Q: What does r²SCAN give for SmZn₃ (space group No. 62)?
A: The energy above hull is 0.0 meV/atom, the states at Fermi level is 0.48 per eV per atom, the unenhanced Sommerfeld coefficient is 4.52 mJ/(mol K²) and the density is 7.69 g/cm³.

Task: estimate the r²SCAN result for Y₂NiRh₃ (space group No. 166).
Answer: energy above hull 3 meV/atom, cohesive energy 5.56 eV/atom, states at Fermi level 0.65 per eV per atom, unenhanced Sommerfeld coefficient 9.24 mJ/(mol K²) and density 8.92 g/cm³

Q: What does r2SCAN+U give for CrIrF₆ (space group No. 148)?
A: The vibrational entropy (50 K) is 9.6 J/(mol K), the vibrational entropy (100 K) is 39.2 J/(mol K), the vibrational entropy (200 K) is 106.4 J/(mol K), the vibrational entropy (298 K) is 164.0 J/(mol K), the vibrational entropy (600 K) is 286.4 J/(mol K) and the vibrational entropy (1000 K) is 384.8 J/(mol K).

Task: estimate the r²SCAN result for Mn₃Fe₁₃ (space group No. 38).
Answer: energy above hull 76 meV/atom, cohesive energy 4.32 eV/atom, states at Fermi level 0.73 per eV per atom, unenhanced Sommerfeld coefficient 27.4 mJ/(mol K²) and density 7.65 g/cm³

Q: What does r²SCAN give for Ra2CaPaO6 (space group C2/m)?
A: The energy above hull is 6 meV/atom, the cohesive energy is 6.03 eV/atom, the states at Fermi level is 0.57 per eV per atom, the unenhanced Sommerfeld coefficient is 13.5 mJ/(mol K²), the density is 7.83 g/cm³ and the formation energy with spin-orbit coupling is -3.215 eV/atom.

Task: estimate the r²SCAN result for Sc2ZrRu (space group Immm).
Answer: energy above hull 32 meV/atom, cohesive energy 5.36 eV/atom, states at Fermi level 0.67 per eV per atom, unenhanced Sommerfeld coefficient 6.28 mJ/(mol K²) and density 5.85 g/cm³

Task: estimate the r2SCAN+rVV10 result for YPO₄·2H₂O (space group No. 15).
Answer: isochoric heat capacity (50 K) 22 J/(mol K), isochoric heat capacity (100 K) 65 J/(mol K), isochoric heat capacity (200 K) 125 J/(mol K), isochoric heat capacity (298 K) 164 J/(mol K), isochoric heat capacity (600 K) 223 J/(mol K) and isochoric heat capacity (1000 K) 253 J/(mol K)

Task: estimate the r²SCAN result for CaIrGe2 (space group Immm).
Answer: energy above hull 23 meV/atom, cohesive energy 4.89 eV/atom, states at Fermi level 0.51 per eV per atom, unenhanced Sommerfeld coefficient 4.84 mJ/(mol K²), density 8.10 g/cm³ and formation energy with spin-orbit coupling -0.640 eV/atom

Q: What does r²SCAN give for Fe₂CoGe (space group No. 123)?
A: The energy above hull is 91 meV/atom, the cohesive energy is 4.53 eV/atom, the states at Fermi level is 0.62 per eV per atom, the unenhanced Sommerfeld coefficient is 5.84 mJ/(mol K²) and the density is 8.27 g/cm³.

Q: What does PBEsol+DMFT give for CrIrTe (space group No. 63) (at 4 GPa)?
A: The electronic heat capacity coefficient γ is 4.059 mJ/(mol K²).

Q: What does r2SCAN, harmonic, at constant volume give for tetragonal lanthanum dicarbide (LaC2) (space group No. 139)?
A: The harmonic heat capacity at 298 K by r2SCAN is 58.5 J/(mol K).

Task: estimate the PBEsol+DMFT result for Sc₃Rh₂ (space group No. 164) (on the lattice of Sc3Pt2).
Answer: electronic heat capacity coefficient γ 9.645 mJ/(mol K²)

Task: estimate the r2SCAN+rVV10 result for a-Si₀.₈₄B₀.₁₆O₁.₉₂ (remark: a learned potential made the glass).
Answer: vibrational entropy at 300 K 1.67 k_B per atom and zero-point energy 109 meV/atom

Q: What does r²SCAN give for Ca4ZnO5 (space group I4)?
A: The vibrational entropy (50 K) is 11 J/(mol K), the vibrational entropy (100 K) is 48 J/(mol K), the vibrational entropy (200 K) is 140 J/(mol K), the vibrational entropy (298 K) is 217 J/(mol K), the vibrational entropy (600 K) is 375 J/(mol K) and the vibrational entropy (1000 K) is 499 J/(mol K).

Q: What does r²SCAN give for YRu₂As₂ (space group No. 139)?
A: The energy above hull is 75 meV/atom, the cohesive energy is 5.28 eV/atom, the states at Fermi level is 0.41 per eV per atom, the unenhanced Sommerfeld coefficient is 4.80 mJ/(mol K²) and the density is 8.39 g/cm³.

Task: estimate the r²SCAN result for amorphous Ti₀.₄₇Zr₀.₂₇Al₀.₂₆ alloy (remark: a learned potential made the glass; some cells are partly ordered).
Answer: vibrational entropy at 300 K 3.69 k_B per atom and zero-point energy 35.9 meV/atom

Q: What does r2SCAN+U give for Ba₄Co₆F₁₉ (space group No. 5)?
A: The vibrational entropy (50 K) is 67 J/(mol K), the vibrational entropy (100 K) is 229 J/(mol K), the vibrational entropy (200 K) is 554 J/(mol K), the vibrational entropy (298 K) is 798 J/(mol K), the vibrational entropy (600 K) is 1270 J/(mol K) and the vibrational entropy (1000 K) is 1633 J/(mol K).

Task: estimate the r²SCAN result for Hf₃Ge (space group No. 86).
Answer: vibrational entropy (50 K) 20.0 J/(mol K), vibrational entropy (100 K) 60.0 J/(mol K), vibrational entropy (200 K) 118.4 J/(mol K), vibrational entropy (298 K) 156.0 J/(mol K), vibrational entropy (600 K) 224.4 J/(mol K) and vibrational entropy (1000 K) 275.2 J/(mol K)

Q: What does r²SCAN give for La₃Cu₂Sn₃ (space group No. 63)?
A: The energy above hull is 49 meV/atom, the cohesive energy is 4.35 eV/atom, the states at Fermi level is 0.48 per eV per atom, the unenhanced Sommerfeld coefficient is 9.04 mJ/(mol K²), the density is 7.18 g/cm³ and the formation energy with spin-orbit coupling is -0.684 eV/atom.

Q: What does r²SCAN give for LaYPt₄ (space group No. 216)?
A: The energy above hull is 41 meV/atom, the cohesive energy is 6.28 eV/atom, the states at Fermi level is 0.25 per eV per atom, the unenhanced Sommerfeld coefficient is 3.48 mJ/(mol K²), the density is 14.45 g/cm³ and the formation energy with spin-orbit coupling is -1.131 eV/atom.

Task: estimate the r²SCAN result for Pd₄CuZn₈ (space group No. 25).
Answer: energy above hull 88 meV/atom, cohesive energy 2.80 eV/atom, states at Fermi level 0.25 per eV per atom, unenhanced Sommerfeld coefficient 7.8 mJ/(mol K²) and density 9.07 g/cm³

Q: What does r2SCAN+rVV10 give for a-C-Si (42 at.% Si, balance C, density 2.608 g/cm³) (remark: a learned potential made the glass)?
A: The vibrational entropy at 300 K is 1.23 k_B per atom and the zero-point energy is 106 meV/atom.

Task: estimate the r²SCAN result for Zr₃Zn₅ (space group No. 63).
Answer: energy above hull 45 meV/atom, cohesive energy 3.37 eV/atom, states at Fermi level 0.61 per eV per atom, unenhanced Sommerfeld coefficient 11.52 mJ/(mol K²) and density 7.16 g/cm³

Q: What does r²SCAN give for YRh3In2 (space group P-3m1)?
A: The energy above hull is 11 meV/atom, the cohesive energy is 4.92 eV/atom, the states at Fermi level is 0.30 per eV per atom, the unenhanced Sommerfeld coefficient is 4.20 mJ/(mol K²) and the density is 9.94 g/cm³.